HfNiAl in P-62m, (20-21) surface, no spin
functional: DFT (r2SCAN)
surface energy: 2.2 J/m2

Zr3InC in Cmcm, (010) surface, ending in half a plane of In over 2 Zr
functional: DFT (r2SCAN)
surface energy: 1.6 J/m2

(100) PbTm2S4 surface in Pnma
functional: DFT (r2SCAN)
surface energy: 0.4 J/m2

Li2MgSi in P-43m, (210) surface
functional: DFT (r2SCAN)
surface energy: 0.9 J/m2